Calculated properties

With r²SCAN+SOC, we obtain for In4AlN2As3 in R3m an atomic volume of 21.7 A^3/atom.

Calculations on Y2Pd2Al in Immm with DFT (r2SCAN) yield an absorptive part of the interband relative permittivity at 3 eV of 5.9 and an absorptive part of the interband relative permittivity at 5 eV of 7.1.

With DFT (r2SCAN), we obtain for In2SnO5 in Cmcm an average energy of the polar longitudinal-optic modes of 64 meV.

Calculations on Ta4Nb5 in I4/mmm with DFT (PBEsol) yield a lowest q = 0 optical phonon frequency ν_opt (minus sign if imaginary) of 93.39 1/cm.

Calculations on CaSc2S4 in Pnma (at 300 K) with DFT (r2SCAN) yield a phonon frequency at 50% of cumulative κ_lat (grain size 100 nm) of 92 1/cm and a phonon frequency at 90% of cumulative κ_lat (grain size 100 nm) of 232 1/cm.

Calculations on Ca(H2PO2)2 in C2/c with r²SCAN+rVV10 (remark: without LO-TO splitting) yield a highest phonon wavenumber at q = 0 (without LO–TO splitting) of 2434 1/cm.

Calculations on In3P in R-3m with r²SCAN+rVV10 yield a shortest In–P distance of 2.72 Å and a NN In–In separation of 3.12 Å.

Calculations on ZnPt2In in Pmm2 (in the unit cell of MgPt2In) with DFT (r2SCAN) yield a lowest q = 0 optical phonon frequency ν_opt (minus sign if imaginary) of 26.81 1/cm.

With hybrid DFT (HSE06), we obtain for a nitrogen-on-oxygen substitution in Nb2O2(Se2O5)(SeO3)2 in Pc (at (0.18, 0.01, 0.05), Wyckoff 2a) a transition level ε(3+/2+) measured from the VBM of 0.74 eV and a transition level ε(3+/2+) measured down from the CBM of 2.98 eV.

With DFT (PBEsol), we obtain for the (100) surface of ZrTiSi2 in Pmn21 (5.6 Å film) a workfunction of 3.94 eV.

Calculations on TiMoF6 in C2/m with r²SCAN+U yield an avg. Bader vol. (Ti) of 8.0 Å^3, an avg. Bader vol. (Mo) of 12.9 Å^3 and an avg. Bader vol. (F) of 15.7 Å^3.

Calculations on 37.9Ga2O3-23.4In2O3-38.7SnO2 glass (mol%) with r²SCAN+rVV10 (remark: a learned potential made the glass) yield a harmonic phonon specific heat at 100 K of 0.174 J g⁻¹ K⁻¹, a harmonic phonon specific heat at 150 K of 0.258 J g⁻¹ K⁻¹, a harmonic phonon specific heat at 200 K of 0.325 J g⁻¹ K⁻¹, a harmonic phonon specific heat at 250 K of 0.375 J g⁻¹ K⁻¹, a harmonic phonon specific heat at 300 K of 0.411 J g⁻¹ K⁻¹ and a harmonic phonon specific heat at 400 K of 0.458 J g⁻¹ K⁻¹.